Simulation summary

Formula; Space group; Functional; Result
ordered CaIr₂Ge₀.₅Si₁.₅; No. 115; r2SCAN; "mean Bader basin volume (Ca) 12.5 Å³; mean Bader basin volume (Ir) 24.1 Å³; mean Bader basin volume (Ge) 14.3 Å³; mean Bader basin volume (Si) 11.4 Å³"
MgNi₂Sn; No. 194; r2SCAN; "permittivity at 633 nm (ε1) -3.2; permittivity at 633 nm (ε2) 15"